Simulation summary

## monoclinic SeI₂O₆ (space group C2/c, no. 15)
diffusion Monte Carlo on cohesion (with LDA's fixed nodes) results
cohesive energy by diffusion Monte Carlo: 2.61 eV per atom

## orthorhombic caesium difluorophosphate (space group Pnma, no. 62)
diffusion Monte Carlo on cohesion (with LDA's fixed nodes) results
cohesive energy by diffusion Monte Carlo: 4.67 eV per atom

## CaBe4CN2 (space group Amm2)
diffusion Monte Carlo on cohesion (with LDA's fixed nodes) results
cohesive energy by diffusion Monte Carlo: 4.94 eV per atom

## MgB7 (space group Imma)
diffusion Monte Carlo on cohesion (with LDA's fixed nodes) results
cohesive energy by diffusion Monte Carlo: 5.60 eV per atom